First-principles data

| crystal | space group | theory | real dielectric function ε1(633 nm) | imaginary part of the dielectric function at 633 nm |
|---|---|---|---|---|
| ScNi6Zn6 | Immm | r²SCAN | -11 | 17 |
| PbAm2O2 | I4/mmm | r²SCAN | -4.6 | 3.8 |
| silver selenide Ag3Se2 | C2/m | r²SCAN | 5.5 | 7.0 |
| Ca3Pd2Zn7 | R-3m | r²SCAN | -16 | 11 |
| Ca-Sc-Ni compound CaScNi4 | F-43m | r²SCAN | -4.5 | 20 |
| Sc-Zn-Al-Sn compound ScZnAlSn | Pmmm | r²SCAN | 1.5 | 34 |
| Sc6GaS4 | Cmcm | r²SCAN | -4.9 | 13 |
| D019 ZrNi3 | P63/mmc | r²SCAN | 5.9 | 33 |
| lanthanum rhodium sulfide LaRhS | P-6m2 | r²SCAN | 8.6 | 14 |
| LiSr2Pt4Si3 | P-4m2 | r²SCAN | -7.4 | 10 |
| hafnium tantalum nitride Hf3TaN | Pmn21 | r²SCAN | 5.4 | 21 |
| NiAu6Zn2 | C2/m | r²SCAN | -17 | 14 |
| Y-Mg-Pt compound YMg2Pt9 | P4/mmm | r²SCAN | 2.4 | 23 |
| Sr-Ir-Zn compound Sr2IrZn3 | Fmmm | r²SCAN | -2.0 | 9.5 |
| LaRuAl4Ge2 | P4/mmm | r²SCAN | 1.3 | 24 |
| zirconium copper carbide Zr6CuC4 | Cmcm | r²SCAN | 3.9 | 13 |